Computed values

crystal	space group	method	result
MnOF	R3̄m	r²SCAN+U	nearest-neighbour Mn–O distance 1.83 angstrom; nearest-neighbour Mn–F distance 1.96 angstrom
Sm₂Ru₂O₇ pyrochlore	-	r2SCAN	nearest-neighbour Ru–O distance 2.01 angstrom; nearest-neighbour Sm–O distance 2.23 angstrom
C₈H₇KO₂Se	P2₁/c	r²SCAN+rVV10	nearest-neighbour H–C distance 1.08 angstrom; nearest-neighbour C–O distance 1.24 angstrom; distance between nearest carbon atoms 1.39 angstrom; nearest-neighbour C–Se distance 1.88 angstrom; nearest-neighbour K–O distance 2.71 angstrom
C₅H₆MnN₈	Fdd2	r²SCAN+rVV10	nearest-neighbour C–H distance 1.08 angstrom; distance between nearest nitrogen atoms 1.15 angstrom; nearest-neighbour C–N distance 1.33 angstrom; nearest-neighbour Mn–N distance 2.14 angstrom
Cs₂HPO₃	Pnma	r2SCAN	nearest-neighbour H–P distance 1.44 angstrom; nearest-neighbour P–O distance 1.52 angstrom; nearest-neighbour Cs–O distance 3.02 angstrom
Y₄Mg₃Ga	P4/mmm	r2SCAN	nearest-neighbour Y–Ga distance 3.13 angstrom; nearest-neighbour Y–Mg distance 3.26 angstrom
Mn₂As₃	C2/m	r2SCAN	distance between nearest arsenic atoms 2.44 angstrom; nearest-neighbour Mn–As distance 2.47 angstrom
ScGa7	Fm-3m	r2SCAN	distance between nearest gallium atoms 2.92 angstrom; nearest-neighbour Sc–Ga distance 2.92 angstrom